Calculated properties

r2SCAN predicts that La4RuIn12 (#229) has a convex hull distance ΔE_hull of 0.0 meV per atom, a cohesive energy of 3.56 eV per atom, a N(E_F) of 0.60 per eV per atom, a γ_band of 24.1 mJ/(mol K²) and a density of 7.69 g cm⁻³. r2SCAN+rVV10 gives SrIn2SnBi2 (#26) a convex hull distance ΔE_hull of 144 meV per atom, a cohesive energy of 2.88 eV per atom, a N(E_F) of 0.28 per eV per atom, a γ_band of 3.90 mJ/(mol K²), a density of 7.29 g cm⁻³ and a formation enthalpy with spin-orbit coupling of -0.241 eV per atom. r2SCAN gives Mg2PtBi (P4/mmm) a convex hull distance ΔE_hull of 104 meV per atom, a cohesive energy of 3.33 eV per atom, a N(E_F) of 0.37 per eV per atom, a γ_band of 3.48 mJ/(mol K²), a density of 8.94 g cm⁻³ and a formation enthalpy with spin-orbit coupling of -0.447 eV per atom. r2SCAN gives ScZr2Ge2 (P4/mbm) a convex hull distance ΔE_hull of 40 meV per atom, a cohesive energy of 5.50 eV per atom, a N(E_F) of 0.54 per eV per atom, a γ_band of 6.35 mJ/(mol K²) and a density of 6.32 g cm⁻³. r2SCAN+rVV10 gives EuY2Te4 (#10) a convex hull distance ΔE_hull of 10 meV per atom, a cohesive energy of 4.77 eV per atom, a N(E_F) of 0.16 per eV per atom, a γ_band of 2.59 mJ/(mol K²), a density of 5.66 g cm⁻³ and a formation enthalpy with spin-orbit coupling of -1.748 eV per atom. r2SCAN predicts that Pd12ZnAl3 (#123) has a convex hull distance ΔE_hull of 54 meV per atom, a cohesive energy of 4.37 eV per atom, a N(E_F) of 0.80 per eV per atom, a γ_band of 29.9 mJ/(mol K²) and a density of 10.18 g cm⁻³. r2SCAN predicts that Hf2IrCu (#225) has a convex hull distance ΔE_hull of 61 meV per atom, a cohesive energy of 6.54 eV per atom, a N(E_F) of 0.65 per eV per atom, a γ_band of 6.16 mJ/(mol K²), a density of 14.84 g cm⁻³ and a formation enthalpy with spin-orbit coupling of -0.613 eV per atom. r2SCAN+U gives CsPuIrO6 (#12) a convex hull distance ΔE_hull of 55 meV per atom, a N(E_F) of 0.12 per eV per atom, a γ_band of 2.52 mJ/(mol K²), a density of 7.27 g cm⁻³ and a DOS(E_F) (with SOC) of 0.13 per eV per atom. r2SCAN gives Sc2TiAuN (#123) a convex hull distance ΔE_hull of 42 meV per atom, a cohesive energy of 5.42 eV per atom, a N(E_F) of 0.55 per eV per atom, a γ_band of 6.45 mJ/(mol K²), a density of 7.34 g cm⁻³ and a formation enthalpy with spin-orbit coupling of -1.255 eV per atom. r2SCAN gives La4PdGa (C2/c) a convex hull distance ΔE_hull of 58 meV per atom, a cohesive energy of 4.26 eV per atom, a N(E_F) of 0.88 per eV per atom, a γ_band of 12.42 mJ/(mol K²) and a density of 6.92 g cm⁻³. r2SCAN predicts that FeSn4 (#139) has a convex hull distance ΔE_hull of 153 meV per atom, a cohesive energy of 3.39 eV per atom, a N(E_F) of 0.37 per eV per atom, a γ_band of 4.30 mJ/(mol K²), a density of 7.34 g cm⁻³ and a formation enthalpy with spin-orbit coupling of 0.155 eV per atom. r2SCAN predicts that La2MnPd4Ge3 (#115) has a convex hull distance ΔE_hull of 40 meV per atom, a cohesive energy of 4.74 eV per atom, a N(E_F) of 0.46 per eV per atom, a γ_band of 10.7 mJ/(mol K²) and a density of 8.29 g cm⁻³. r2SCAN gives La2Rh5Ge4 (Fmmm) a convex hull distance ΔE_hull of 75 meV per atom, a cohesive energy of 5.46 eV per atom, a N(E_F) of 0.48 per eV per atom, a γ_band of 12.4 mJ/(mol K²) and a density of 8.77 g cm⁻³. r2SCAN predicts that Sr2RhZn3Ge4 (#115) has a convex hull distance ΔE_hull of 82 meV per atom, a cohesive energy of 3.34 eV per atom, a N(E_F) of 0.46 per eV per atom, a γ_band of 10.7 mJ/(mol K²) and a density of 6.39 g cm⁻³. r2SCAN predicts that Y2Fe3Rh2B4 (Fmmm) has a convex hull distance ΔE_hull of 95 meV per atom, a cohesive energy of 5.74 eV per atom, a N(E_F) of 0.15 per eV per atom, a γ_band of 3.8 mJ/(mol K²) and a density of 7.32 g cm⁻³. r2SCAN gives FePa4O10 (I4/m) a convex hull distance ΔE_hull of 79 meV per atom, a cohesive energy of 7.42 eV per atom, a N(E_F) of 0.54 per eV per atom, a γ_band of 19.1 mJ/(mol K²), a density of 9.79 g cm⁻³ and a formation enthalpy with spin-orbit coupling of -3.538 eV per atom. r2SCAN+U gives PuCm2O6 (#164) a convex hull distance ΔE_hull of 0.0 meV per atom, a N(E_F) of 0.30 per eV per atom, a γ_band of 0.84 ×10⁻⁴ k_B/K per atom, a density of 11.63 g cm⁻³ and a total magnetization of 16 μB per formula unit. r2SCAN gives K4NpF10 (#87) a convex hull distance ΔE_hull of 19 meV per atom, a cohesive energy of 4.23 eV per atom, a N(E_F) of 0.48 per eV per atom, a γ_band of 16.9 mJ/(mol K²), a density of 3.67 g cm⁻³ and a formation enthalpy with spin-orbit coupling of -3.149 eV per atom. r2SCAN predicts that Sc3NiRu2 (#65) has a convex hull distance ΔE_hull of 0.0 meV per atom, a cohesive energy of 5.48 eV per atom, a N(E_F) of 0.44 per eV per atom, a γ_band of 6.24 mJ/(mol K²) and a density of 6.83 g cm⁻³. r2SCAN predicts that NbIr3Al2 (#123) has a convex hull distance ΔE_hull of 0.0 meV per atom, a cohesive energy of 6.77 eV per atom, a N(E_F) of 0.28 per eV per atom, a γ_band of 3.96 mJ/(mol K²), a density of 14.09 g cm⁻³ and a formation enthalpy with spin-orbit coupling of -0.924 eV per atom. r2SCAN gives MnFe3Si4 (#146) a convex hull distance ΔE_hull of 24 meV per atom, a cohesive energy of 4.77 eV per atom, a N(E_F) of 0.53 per eV per atom, a γ_band of 9.92 mJ/(mol K²) and a density of 6.25 g cm⁻³. r2SCAN+rVV10 gives Ta3VMoSe10 (#160) a convex hull distance ΔE_hull of 26 meV per atom, a cohesive energy of 5.07 eV per atom, a N(E_F) of 0.32 per eV per atom, a γ_band of 11.2 mJ/(mol K²), a density of 7.58 g cm⁻³ and a formation enthalpy with spin-orbit coupling of -0.870 eV per atom. r2SCAN+rVV10 predicts that Sr3Bi2O (#63) has a convex hull distance ΔE_hull of 42 meV per atom, a cohesive energy of 3.96 eV per atom, a N(E_F) of 0.15 per eV per atom, a γ_band of 2.04 mJ/(mol K²), a density of 6.32 g cm⁻³ and a formation enthalpy with spin-orbit coupling of -1.659 eV per atom. r2SCAN gives Hf6CN5 (C2/m) a convex hull distance ΔE_hull of 11 meV per atom, a cohesive energy of 7.60 eV per atom, a N(E_F) of 0.25 per eV per atom, a γ_band of 7.1 mJ/(mol K²), a density of 13.58 g cm⁻³ and a formation enthalpy with spin-orbit coupling of -1.785 eV per atom. r2SCAN predicts that Zr5NbC5 (#12) has a convex hull distance ΔE_hull of 66 meV per atom, a cohesive energy of 7.50 eV per atom, a N(E_F) of 0.29 per eV per atom, a γ_band of 7.6 mJ/(mol K²) and a density of 6.65 g cm⁻³. r2SCAN+rVV10 predicts that CuPd2Te6 (P-31m) has a convex hull distance ΔE_hull of 11 meV per atom, a cohesive energy of 3.35 eV per atom, a N(E_F) of 0.54 per eV per atom, a γ_band of 11.43 mJ/(mol K²), a density of 8.00 g cm⁻³ and a formation enthalpy with spin-orbit coupling of -0.235 eV per atom. r2SCAN predicts that Mo2As3P (Cm) has a convex hull distance ΔE_hull of 39 meV per atom, a cohesive energy of 4.21 eV per atom, a N(E_F) of 0.26 per eV per atom, a γ_band of 3.66 mJ/(mol K²) and a density of 7.59 g cm⁻³. r2SCAN gives Y3RhIr2ZnIn2 (Amm2) a convex hull distance ΔE_hull of 19 meV per atom, a cohesive energy of 5.04 eV per atom, a N(E_F) of 0.66 per eV per atom, a γ_band of 14.04 mJ/(mol K²), a density of 9.49 g cm⁻³ and a formation enthalpy with spin-orbit coupling of -0.772 eV per atom. Experiment gives ThPb3 (Pm-3m) a density of 12.38 g/cm³ (L12, 298 K, X-ray powder diffraction). r2SCAN predicts that ThPb3 (#221) has a convex hull distance ΔE_hull of 0.0 meV per atom, a cohesive energy of 3.92 eV per atom, a N(E_F) of 0.76 per eV per atom, a γ_band of 7.12 mJ/(mol K²), a density of 12.09 g cm⁻³ and a formation enthalpy with spin-orbit coupling of -0.361 eV per atom. r2SCAN predicts that Ba2MnPt4Ga3 (P-4m2) has a convex hull distance ΔE_hull of 68 meV per atom, a cohesive energy of 4.67 eV per atom, a N(E_F) of 0.44 per eV per atom, a γ_band of 10.4 mJ/(mol K²), a density of 10.37 g cm⁻³ and a formation enthalpy with spin-orbit coupling of -0.790 eV per atom. r2SCAN gives AgInSbS4 (#74) a convex hull distance ΔE_hull of 38 meV per atom, a cohesive energy of 3.20 eV per atom, a N(E_F) of 0.41 per eV per atom, a γ_band of 6.79 mJ/(mol K²), a density of 4.83 g cm⁻³ and a formation enthalpy with spin-orbit coupling of -0.395 eV per atom. r2SCAN predicts that FePtAu2 (P4mm) has a convex hull distance ΔE_hull of 87 meV per atom, a cohesive energy of 4.38 eV per atom, a N(E_F) of 0.53 per eV per atom, a γ_band of 5.00 mJ/(mol K²), a density of 16.99 g cm⁻³ and a formation enthalpy with spin-orbit coupling of -0.081 eV per atom.